Calculated properties

- BaSiAs₂ (space group I4̄2d, no. 122), temperature: 600, bands: hse06, carriers: holes, doping: 19: strained cells' levels (r2SCAN, without spin-orbit coupling) hole deformation potential Ξ_h 1.9 eV
- Na₄ZnP₂ (space group R3̄m, no. 166): strained cells' levels (r2SCAN, without spin-orbit coupling) hole deformation potential Ξ_h 1.4 eV